r²SCAN+rVV10 gives NiMn2Te3 (#11) a Fermi-level density of states of 0.39 per eV per atom.
r²SCAN+rVV10 predicts that PtIn10Se10 (Pbam) has a Fermi-level density of states of 0.025 per eV per atom.
r2SCAN predicts that La6InSi2 (#71) has a Fermi-level density of states of 0.78 per eV per atom.
r2SCAN gives La2AuZn4Ge3 (#115) a Fermi-level density of states of 0.19 per eV per atom.
r2SCAN gives LaSc4Ag5 (P4/mmm) a Fermi-level density of states of 0.71 per eV per atom.
r2SCAN predicts that ScCoPdSn (#216) has a Fermi-level density of states of 0.39 per eV per atom.
r2SCAN gives Ta3Mo13 (Amm2) a Fermi-level density of states of 0.51 per eV per atom.
r2SCAN gives Sc3Ag4 (I4/mmm) a Fermi-level density of states of 0.43 per eV per atom.
r2SCAN predicts that Hf3C2N (#71) has a Fermi-level density of states of 0.17 per eV per atom.
r2SCAN gives Hf6CuTe2 (#189) a Fermi-level density of states of 0.38 per eV per atom.
r²SCAN+U predicts that Sr3TiTa2O9 (#12) has a Fermi-level density of states of 0.14 per eV per atom.
r2SCAN predicts that Hf3TiC4 (#221) has a Fermi-level density of states of 0.12 per eV per atom.
r2SCAN gives Ca3Cu2Ga2 (#57) a Fermi-level density of states of 0.47 per eV per atom.
r2SCAN predicts that Zr2MnRh (#123) has a Fermi-level density of states of 0.92 per eV per atom.
r2SCAN gives EuIrGa2 (#63) a Fermi-level density of states of 0.76 per eV per atom.
r²SCAN+rVV10 predicts that NdSbTe (#129) has a Fermi-level density of states of 0.19 per eV per atom.
r2SCAN gives ZrTi3Pd12 (#123) a Fermi-level density of states of 0.30 per eV per atom.
r2SCAN predicts that LaYIr (#12) has a Fermi-level density of states of 1.05 per eV per atom.
r2SCAN predicts that LaPt2Ge3 (I4/mmm) has a Fermi-level density of states of 0.56 per eV per atom.
r2SCAN gives Sr4Pd5As5 (#63) a Fermi-level density of states of 0.35 per eV per atom.
r2SCAN gives Rh4PdGa3 (P4/mmm) a Fermi-level density of states of 0.65 per eV per atom.
r2SCAN predicts that Hf5ZrN6 (#12) has a Fermi-level density of states of 0.29 per eV per atom.
r²SCAN+U predicts that NiPtRhO6 (#163) has a Fermi-level density of states of 0.35 per eV per atom.
r2SCAN predicts that Ca2Ni4GeSi3 (#115) has a Fermi-level density of states of 0.48 per eV per atom.